Simulation summary

Cd31MnSe32 (P-1) / DFT-r2SCAN (remark: the magnetic order is undecided) / net magnetic moment 0.08 μB/atom
InO2Ta (R-3m) / DFT-HSE06 / density of states within about 0.2 eV of the Fermi level 0.366 states/eV per atom / mean Fermi velocity 6.856 10⁵ m/s
Cu2LaO8Sr3 (Amm2) / DFT-r2SCAN / states at the Fermi level 0.17 per eV per atom
Br6CdCs2Sn (Fm-3m) / PET-OMat-S (machine-learned potential) (remark: without LO-TO splitting) / highest zone-center phonon frequency 156 cm-1
LiO6Rh3 (I4_1/amd) / DFT-r2SCAN / volume 11.7 Å³/atom
Ag4O4S4SbY3 (I4mm), on the lattice of Ag4Bi3SbO4S4 / vdW-DF-cx / calculated smallest direct gap 1.552 eV
ordered Hg0.2Zn0.8Se0.4Te0.6 (R3m), -2.4% uniaxial strain along [11-20] / DFT-r2SCAN / volume 27.2 Å³/atom
zinc-blende AlAs (F-43m), C on As's site next to O on As's site / DFT-HSE06 / net spin moment (charge 0) 0 μB / net spin moment (charge -2) 0 μB
MoS2Se2Ta (R3m) / DFT (LDA) (remark: doubtful: it includes the strain energy of another functional's geometry) / formation energy -0.94 eV/atom
In3O4P (P6_3), V(In) center, in the growth that favours it most / r2SCAN with HSE06 band edges / formation energy with Fermi level at valence band top (charge 0) 0.68 eV / formation energy with Fermi level at valence band top (charge -1) 0.70 eV
BiSn2Te4 (Fdd2) / r2SCAN+rVV10 / elastic constant (C11) 65.7 GPa / elastic constant (C12) 31.5 GPa / elastic constant (C13) 29.1 GPa / elastic constant (C22) 55.7 GPa / elastic constant (C23) 27.1 GPa / elastic constant (C33) 48.2 GPa
La3Pd (Pnma) / r2SCAN+SOC / density of states within about 0.4 eV of the Fermi level 1.168 states/eV per atom